[DFT-r2SCAN] orthorhombic Zr6ZnC4 (Cmcm): enthalpy of formation = -0.84 eV/atom
[DFT-r2SCAN] rhombohedral CaLa2Rh (R3m): enthalpy of formation = -0.43 eV/atom
[PET-OMat-S (machine-learned potential)] tetragonal CaCo2BP (I4mm): enthalpy of formation = -0.63 eV/atom
[WC] tetragonal PtCd4 (I4/m) (remark: doubtful: it includes the strain energy of another functional's geometry): enthalpy of formation = -0.18 eV/atom
[r2SCAN+rVV10] monoclinic Tl3CrS3 (P21/m): enthalpy of formation = -0.66 eV/atom
[r2SCAN+rVV10] cubic BaB6 (Pm-3m): enthalpy of formation = -0.52 eV/atom; vs measured: formation enthalpy = -79.6 kcal/mol (298 K)
[DFT-r2SCAN] hexagonal Ta5NbN6 (P-62m): enthalpy of formation = -1.26 eV/atom
[DFT-r2SCAN] tetragonal Sr2NiPt4Ga3 (P-4m2): enthalpy of formation = -0.80 eV/atom